Simulation summary

Within MACE-MPA-0 (machine-learned potential), Ca₂BiVO₆ (I4/m) is found to have a volume of the conventional unit cell (20 atoms) of 268.9 Å³.

Within vdW-DF-cx, Mg2PbP2 (P-4m2) is found to have a cell volume (5 atoms) of 108.8 Å³.